HfTiSe4 (C2/c) was studied in HSE06+D3(BJ) (remark: doubtful: it includes the strain energy of another functional's geometry), where its energy relative to the C2/m order equals -0.159 meV/atom.